Computed values

1. DyHg (Pm-3m): r²SCAN total DOS at the Fermi energy calculated with SOC 0.72 per eV per atom
2. Cu₂BaSiTe₄ (I222): r2SCAN with spin–orbit coupling (remark: The undoped crystal's own electrons and holes change the coefficient by 10 μV/K or more up to 10¹⁹ per cm³ at 300 K, up to 10¹⁹ at 600 K and up to 10²⁰ at 900 K, and the second set's often at heavier doping and lower temperature too. Those values, of which some even have their sign reversed, hang on the gap, and on giving electrons and holes the same relaxation time. r2SCAN usually makes a gap too narrow. HSE06 gives these bands a gap of 0.59 eV) undoped electrical conductivity over relaxation time at 300 K 0.16 ×10¹⁸ per Ω m s, undoped electrical conductivity over relaxation time at 600 K 0.96 ×10¹⁸ per Ω m s, undoped electrical conductivity over relaxation time at 900 K 2.2 ×10¹⁸ per Ω m s
3. Y2IrAl (P21/m): r²SCAN real part of the dielectric constant at a wavelength of 633 nm -7.5, ε2 at 633 nm 13
4. HfCl₃Br (Pmn2₁): r2SCAN+D3(BJ) frequency of the lowest Γ-point optical mode (negative values denote imaginary frequencies) 30.69 cm-1
5. niobium vanadium antimonide (Nb₃V₃Sb₂) (R32): r²SCAN total DOS at the Fermi energy calculated with SOC 0.42 per eV per atom
6. cesium silver zinc chloride (CsAgZn₂Cl₆) (C2/c): r2SCAN+rVV10 E_form -1.47 eV atom⁻¹
7. Sn(100) on LiTaO3(10−10) (lithium niobate structure): r2SCAN+rVV10 vertical distance across the interface 2.09 Å
8. sodium palladium fluoride (Na₂PdF₄) (P2₁/c): r2SCAN shifted to the HSE06 gap refractive index extrapolated to infinite wavelength 1.54, electronic dielectric constant 2.36, real part of the complex refractive index at 589 nm 1.55, double refraction at long wavelengths 0.094, optical birefringence at 589 nm 0.102, Abbe coefficient 44
9. Zn₆S₄SeTe (Cm), neutral S-site vacancy (site 3 of 4), relative to the pure elements, supercell of 36 atoms: SevenNet-l3i5 (machine-learned potential) defect formation energy 3.39 eV
10. rutile SnO2 (P42/mnm), Nb on Sn's site next to a vacancy of Sn: r²SCAN (remark: Nb_Sn–v_Sn(+1) can rearrange into a lower defect; the host may rearrange around Nb_Sn–v_Sn(+1); the host may rearrange around Nb_Sn–v_Sn(0); Nb_Sn–v_Sn can rearrange into a lower defect) (+/0) donor level above the valence band 0.33 eV
11. potassium copper rhodium fluoride (K₃Cu₂RhF₉) (P3̄m1): HSE06 theoretical bandgap Eg for a single spin orientation 3.30 eV
12. ZnScInS3 (Cmcm): r²SCAN elastic constant C11 96.1 GPa, elastic constant C12 20.3 GPa, elastic constant C13 17.9 GPa, elastic constant C22 47.1 GPa, elastic constant C23 12.0 GPa, elastic constant C33 99.6 GPa